Simulation summary

When ScOI [P4/nmm] is calculated with r2SCAN+rVV10, the cell volume V (Z = 2) is 124.9 Å³. When Ag<sub>2</sub>BiGeO<sub>5</sub> [P2<sub>1</sub>/c, monoclinic] is calculated with r2SCAN+rVV10, the cell volume V (Z = 8) is 1034 Å³. We ran AM05 on chalcopyrite AgTlSe<sub>2</sub> and found that its cell volume V is 474.2 Å³, its number of atoms in the cell is 16 and its volume per atom is 29.64 Å³. We ran r2SCAN+rVV10 on C<sub>19</sub>H<sub>16</sub>N<sub>2</sub>O [P-1, triclinic] and found that its cell volume V is 705.3 Å³ and its number of atoms in the cell is 76.